First-principles data

Q: What does r²SCAN+rVV10 give for SrEu2SbBr3 in #123?
A: The NN Eu–Br separation is 3.15 Å, the NN Eu–Sb separation is 3.15 Å and the NN Sr–Br separation is 3.15 Å.

Task: estimate the r²SCAN result for BaPd2InSi in #129.
Answer: NN Pd–Si separation 2.51 Å, NN Pd–In separation 2.86 Å and NN Ba–Pd separation 3.37 Å

Task: estimate the r²SCAN result for CaPt2O4 in #131.
Answer: NN Pt–O separation 1.98 Å and NN Ca–O separation 2.47 Å

Q: What does r²SCAN+U give for Ba2ScWO6 in #166?
A: The NN W–O separation is 1.98 Å, the NN Sc–O separation is 2.12 Å and the NN Ba–O separation is 2.87 Å.

Task: estimate the r²SCAN+rVV10 result for TlNpBr6 in #12.
Answer: NN Np–Br separation 2.67 Å and NN Tl–Br separation 3.26 Å

Q: What does r²SCAN+U give for BaYMn2O5 in #123?
A: The NN Mn–O separation is 2.00 Å, the NN Y–O separation is 2.42 Å and the NN Ba–O separation is 2.78 Å.

Task: estimate the r²SCAN result for CrPt4Cu3 in #139.
Answer: NN Pt–Cu separation 2.65 Å and NN Cr–Pt separation 2.66 Å

Q: What does r²SCAN give for zincospiroffite (Zn2Te3O8)?
A: The NN Te–O separation is 1.88 Å and the NN Zn–O separation is 2.00 Å.